First-principles data

Q: What does r2SCAN give for a (110) slab of Mg23 Th6 [#225] (half a layer of Mg termination above 2 Mg)?
A: The surface energy is 1.05 J/m2.

Task: estimate the r2SCAN result for kovdorskite (Mg2(PO4)(OH)·3H2O).
Answer: electron density-of-states effective mass 0.49 m_0, conduction-band effective DOS at 300 K 8.6e+18 cm^-3, spacing of the two lowest CBs 0.92 eV, effective mass of a hole (m*_h) 12 m_0, hole DOS effective mass 9.6 m_0 and valence band effective density of states N_v at 300 K 7.5e+20 cm^-3

Task: estimate the r2SCAN+rVV10 result for Nb2 P1 S10 Tl1 [#7].
Answer: 44 component of the elastic stiffness tensor in Voigt notation 16.9 GPa, 55 component of the elastic stiffness tensor in Voigt notation 16.8 GPa, 66 component of the elastic stiffness tensor in Voigt notation 8.9 GPa, 15 component of the elastic stiffness tensor in Voigt notation 1.0 GPa, 25 component of the elastic stiffness tensor in Voigt notation 2.0 GPa and 35 component of the elastic stiffness tensor in Voigt notation -16.7 GPa

Q: What does HSE06 give for HoAgTi2O6 [Pm] (remark: 4f levels left out)?
A: The calculated band-gap energy is 2.92 eV.

Task: estimate the HSEsol result for a free-standing 2D crystal of Ga1 In1 Se3 [#36] (2 layers).
Answer: surface IP 6.73 eV

Task: estimate the r2SCAN+rVV10 result for C11H17NO4 [#9].
Answer: energy above hull (E_hull) 187 meV atom⁻¹, cohesive energy (E_coh) 4.57 eV/atom and crystallographic density D_x 1.32 g/cm^3

Task: estimate the r2SCAN+rVV10 result for Mo1 Ni2 P3 Zn1 [#160].
Answer: total magnetic moment per atom 0.00 μB per atom

Q: What does r2SCAN give for Cu1 Pd3 Y4 [#25]?
A: The phonon energy at 50% accumulation of the 77 K electrical resistivity is 11 meV.